DFT results

Q: What does vdW-DF-cx give for BaSr2Tl4O9 (space group R32) (remark: doubtful: it includes the strain energy of another functional's geometry)?
A: The formation energy from the elements is -1.59 eV/atom.

Task: estimate the HSE06 result for valence-band holes in NbTbBa2O6 (space group I4/m).
Answer: thermopower at 900 K for a doping level of 1e+18 cm⁻³ 872 μV K⁻¹, thermopower at 900 K for a doping level of 1e+19 cm⁻³ 674 μV K⁻¹, thermopower at 900 K for a doping level of 1e+20 cm⁻³ 476 μV K⁻¹ and thermopower at 900 K for a doping level of 1e+21 cm⁻³ 278 μV K⁻¹

Task: estimate the HSE06 result for Ta4InBi3O16 (space group P1).
Answer: formation energy from the elements -2.27 eV/atom

Q: What does rVV10 give for a 2D slab of Bi2BaO4 (space group R-3m) (2 layers)?
A: The energy of cleavage is 0.43 J m-2.

Q: What does r2SCAN+rVV10 with HSE06 band edges give for hexagonal CdSe(11-20) contacted by tetragonal MnIr(110) (remark: this method failed a lab check: a barrier's change between two metals on one substrate)?
A: The n-type Schottky barrier is -0.39 eV and the p-type Schottky barrier is 1.85 eV.

Task: estimate the HSE06 result for Ag5ZrSb (space group P4/mmm).
Answer: average DOS within approximately ±0.2 eV of the Fermi level 0.517 states/eV per atom

Q: What does DD-r2SCANH give for CaCl2-type platinum dioxide (-4.5% uniaxial strain along [001], other dimensions held)?
A: The calculated min. direct gap is 1.887 eV.

Task: estimate the r2SCAN+rVV10 result for cubic Cu3Au(100)/orthorhombic Ba2PdF6(100).
Answer: shortest interatomic distance across the interface 1.97 Å

Task: estimate the r²SCAN result for the (112) surface of BaAgInGe2 (space group I-4m2) (ending in Ge over BaAgIn).
Answer: WF 3.77 eV

Task: estimate the HSE06 result for ilmenite-type CuVO3 (space group R-3).
Answer: calculated minimum direct band gap 1.84 eV, theoretical density 5.29 g/cm3 and energy relative to competing phases 123 meV atom⁻¹

Q: What does r2SCAN+rVV10 give for Pb5GeSe6 (space group C2/m)?
A: The principal component of the electric field gradient at the germanium site is 1.07 ×10²¹ V/m², the Ge quadrupolar asymmetry parameter ηQ is 0.09, the Ge quadrupolar coupling constant CQ (absolute value) is 5.08 MHz and the maximum germanium nuclear quadrupole resonance (NQR) frequency is 0.847 MHz.

Task: estimate the r²SCAN result for Ta2EuRa3O9 (space group P-3m1).
Answer: total magnetic moment per atom 0.47 μ_B/atom